Within DFT-r2SCAN, NaSr₂SbO (space group Cmcm, orthorhombic) is found to have a conventional cell volume of 513.0 Å³ and a number of formula units Z of 4.
Zr₆Sn₂C (space group P2₁/c, monoclinic) was studied in DFT-r2SCAN, where its conventional cell volume (18 atoms) equals 386.1 Å³ and its volume per atom equals 21.45 Å³.
Within DFT-PBE, TiSi₂ (space group Fm3̄m, cubic) is found to have a conventional cell volume (12 atoms) of 213.8 Å³.
LiAgB₂O₄ (space group I4̄, tetragonal) was studied in MACE-MPA-0 (machine-learned potential), where its conventional cell volume equals 141.7 Å³ and its number of atoms in the cell equals 16.
ReRh2Al3 (space group P4/mmm) was studied in DFT-r2SCAN, where its conventional cell volume (Z = 1) equals 80.98 Å³.
In₃V₂NiSe₆ (space group P6̄2m, hexagonal) was studied in DFT-r2SCAN, where its conventional cell volume (Z = 1) equals 270.9 Å³ and its volume per atom equals 22.57 Å³.
CaIn₃ (space group Pm3̄m, cubic) was studied in PBEsol+D3(BJ), where its conventional cell volume equals 93.72 Å³ and its number of formula units Z equals 1.
Within DFT-r2SCAN, SrAg₂Sn₂ (space group P4/nmm, tetragonal) is found to have a conventional cell volume of 255.0 Å³ and a number of atoms in the cell of 10.
SrSn₂As₂ (space group R3̄m, rhombohedral) was studied in DFT-PBE, where its conventional cell volume (hexagonal axes) equals 431.2 Å³, its number of atoms in the cell equals 15 and its volume per atom equals 28.75 Å³.
Ba₃Sr (space group Fm3̄m, cubic) was studied in PET-OMAD-S (machine-learned potential), where its conventional cell volume (16 atoms) equals 899.6 Å³.
Within DFT-PBE, SiO₂ (space group Fd3̄m, cubic) is found to have a conventional cell volume (Z = 8) of 416.0 Å³.
Ag4PdCu3 (space group C2/m) was studied in DFT-PBEsol, where its conventional cell volume equals 232.3 Å³ and its number of atoms in the cell equals 16.
La₂Rh₂Cd (space group P4/mbm, tetragonal) was studied in MACE-MPA-0 (machine-learned potential), where its conventional cell volume (10 atoms) equals 235.6 Å³.
SrMg3S4 (space group P4/mmm) was studied in r2SCAN+D3(BJ), where its conventional cell volume equals 161.6 Å³ and its number of atoms in the cell equals 8.
PtTe₂ (space group I4/mmm, tetragonal) was studied in SCAN+rVV10, where its conventional cell volume (Z = 4) equals 313.3 Å³.
Within GFN1-xTB (tight binding), Si₇C (space group Pm, monoclinic) is found to have a conventional cell volume (8 atoms) of 151.4 Å³.